DFT results

Compound & Space group & System & Functional & Remark & Result \\
\hline
ZnAlPSe & R3m & P-site vacancy, in the growth that favours it most & r2SCAN with HSE06 band edges & further charges may be stable & E$_{form}$ at the VBM (q = -3) 9.69 eV \\
strontium titanium trioxide & R$\bar{3}$c & Ti-on-Sr antisite defect, in the growth that favours it most & r2SCAN with HSE06 band edges & further charges may be stable; By its imaginary polar vibration the perfect crystal would distort at 0 K, and these numbers are for the undistorted form & E$_{form}$ at the VBM (q = +2) -4.48 eV; E$_{form}$ at the VBM (q = +1) -1.78 eV \\
CdGaPS & R3m & P on S's site, in the growth that favours it most & r2SCAN with HSE06 band edges & further charges may be stable & E$_{form}$ at the VBM (q = +1) 1.25 eV; E$_{form}$ at the VBM (q = 0) 1.05 eV; E$_{form}$ at the VBM (q = -1) 1.67 eV \\
Y$_{3}$ONS$_{2}$ & C2/m & Zr atom occupying an Y lattice site, site 4i at 0.39 0 0.06, in the growth that favours it most & r2SCAN with HSE06 band edges & further charges may be stable & E$_{form}$ at the VBM (q = +1) -1.82 eV; E$_{form}$ at the VBM (q = 0) 1.34 eV \\
Ba2LaTaO6 & P21/c & K on Ba's site, in the growth that favours it most & r2SCAN with HSE06 band edges & - & E$_{form}$ at the VBM (q = +1) 0.45 eV; E$_{form}$ at the VBM (q = 0) 1.25 eV; E$_{form}$ at the VBM (q = -1) 2.15 eV \\
silver tantalate & R$\bar{3}$c & vanadium atom occupying a Ta lattice site, in equilibrium with the phases into which the crystal would decompose & r2SCAN with HSE06 band edges & further charges may be stable & E$_{form}$ at the VBM (q = -1) 3.42 eV \\
AgIn3P2Se2 & P-4m2 & C on P's site, in the growth that favours it most & r2SCAN+rVV10 with HSE06 band edges & - & E$_{form}$ at the VBM (q = 0) 3.31 eV; E$_{form}$ at the VBM (q = -1) 3.38 eV \\
Cu$_{2}$GaBS$_{4}$ & I$\bar{4}$ & S-on-B antisite defect, in the growth that favours it most & r2SCAN with HSE06 band edges & - & E$_{form}$ at the VBM (q = +2) 3.58 eV; E$_{form}$ at the VBM (q = +1) 3.07 eV; E$_{form}$ at the VBM (q = 0) 3.63 eV; E$_{form}$ at the VBM (q = -1) 4.90 eV; E$_{form}$ at the VBM (q = -2) 6.45 eV; E$_{form}$ at the VBM (q = -3) 8.58 eV \\
pyrochlore Sc2Si2O7 & Fd-3m & Cl on O's site, site 48f at 0.43 0.12 0.12, in the growth that favours it most & r2SCAN with HSE06 band edges & further charges may be stable & E$_{form}$ at the VBM (q = +1) 0.15 eV; E$_{form}$ at the VBM (q = 0) 5.04 eV \\
leiteite zinc metaarsenite & - & Zn-on-As antisite defect, site 4e at 0.01 0.73 0.09, in the growth that favours it most & r2SCAN+rVV10 with HSE06 band edges & further charges may be stable & E$_{form}$ at the VBM (q = 0) 2.58 eV; E$_{form}$ at the VBM (q = -1) 4.00 eV \\
BaTiF6 & R-3m & O on F's site, in the growth that favours it most & r2SCAN with HSE06 band edges & - & E$_{form}$ at the VBM (q = 0) 2.07 eV; E$_{form}$ at the VBM (q = -1) 5.55 eV \\
stannite Cu$_{2}$BeSnS$_{4}$ & - & Sb atom occupying a Sn lattice site, in the growth that favours it most & r2SCAN with HSE06 band edges & - & E$_{form}$ at the VBM (q = +1) 0.50 eV; E$_{form}$ at the VBM (q = 0) 0.94 eV; E$_{form}$ at the VBM (q = -1) 1.81 eV \\